DFT (r2SCAN) gives Zn2OS in I-42d a largest principal value of the r2SCAN BTE lattice thermal conductivity tensor at room temperature of 22.01 W/m·K.

DFT (r2SCAN) predicts that wurtzite MgTe in P63mc has a largest principal value of the r2SCAN BTE lattice thermal conductivity tensor at room temperature of 18.39 W/m·K.

r2SCAN+rVV10 gives InSiTe3 in P-31m a largest principal value of the r2SCAN BTE lattice thermal conductivity tensor at room temperature of 2.48 W/m·K.

DFT (r2SCAN) gives Ca2Li2Ge5O13 in P-1 a largest principal value of the r2SCAN BTE lattice thermal conductivity tensor at room temperature of 1.70 W/m·K.

DFT (r2SCAN) gives diamond cubic Si a largest principal value of the r2SCAN BTE lattice thermal conductivity tensor at room temperature of 159.71 W/m·K.

DFT (r2SCAN) gives ZrMgN2 in I4_1/amd a largest principal value of the r2SCAN BTE lattice thermal conductivity tensor at room temperature of 13.02 W/m·K.

DFT (r2SCAN) gives AlCu3Se4 in I-42m (temperature: 300, grain: 1) (remark: without scattering by electrons; metallic, and in good metals electrons carry most of the heat; the lattice part leaves out scattering by electrons, so may be too high) a largest principal value of the r2SCAN BTE lattice thermal conductivity tensor at room temperature of 10.80 W/m·K, a mean κ_lat at room temperature with no phonon–isotope scattering (r2SCAN phonon BTE) of 10.89 W/m·K, a lattice thermal conductivity along the a axis at room temperature from the Boltzmann transport equation with r2SCAN of 10.64 W/m·K, a κL along b at room temperature (r2SCAN, phonon BTE) of 10.64 W/m·K and a κL along c at room temperature (r2SCAN-BTE) of 10.80 W/m·K.

DFT (r2SCAN) gives CdMgBaSb2 in Pnma (temperature: 300) a largest principal value of the r2SCAN BTE lattice thermal conductivity tensor at room temperature of 1.25 W/m·K, a mean κ_lat at room temperature with no phonon–isotope scattering (r2SCAN phonon BTE) of 0.86 W/m·K, a τ_4ph⁻¹/τ_tot⁻¹ for heat-carrying modes (r2SCAN-BTE, T = 300 K) of 14.0 %, a κ-weighted median phonon MFP (r2SCAN, BTE, 300 K) of 10.2 nm, a lattice thermal conductivity along the a axis at room temperature from the Boltzmann transport equation with r2SCAN of 0.59 W/m·K and a κL along b at room temperature (r2SCAN, phonon BTE) of 1.25 W/m·K.

r2SCAN+rVV10 predicts that ScLiO2 in Pnma (temperature: 300, grain: 20) has a largest principal value of the r2SCAN BTE lattice thermal conductivity tensor at room temperature of 6.58 W/m·K, a mean κ_lat at room temperature with no phonon–isotope scattering (r2SCAN phonon BTE) of 5.26 W/m·K, a τ_4ph⁻¹/τ_tot⁻¹ for heat-carrying modes (r2SCAN-BTE, T = 300 K) of 10.1 %, a κ-weighted median phonon MFP (r2SCAN, BTE, 300 K) of 9.8 nm, a lattice thermal conductivity along the a axis at room temperature from the Boltzmann transport equation with r2SCAN of 3.75 W/m·K and a κL along b at room temperature (r2SCAN, phonon BTE) of 6.58 W/m·K.

DFT (r2SCAN) gives GaMg2CuS4 in Pmn2_1 (temperature: 300) a largest principal value of the r2SCAN BTE lattice thermal conductivity tensor at room temperature of 5.85 W/m·K, a mean κ_lat at room temperature with no phonon–isotope scattering (r2SCAN phonon BTE) of 5.46 W/m·K, a τ_4ph⁻¹/τ_tot⁻¹ for heat-carrying modes (r2SCAN-BTE, T = 300 K) of 12.0 %, a κ-weighted median phonon MFP (r2SCAN, BTE, 300 K) of 111.6 nm, a lattice thermal conductivity along the a axis at room temperature from the Boltzmann transport equation with r2SCAN of 5.57 W/m·K and a κL along b at room temperature (r2SCAN, phonon BTE) of 4.82 W/m·K.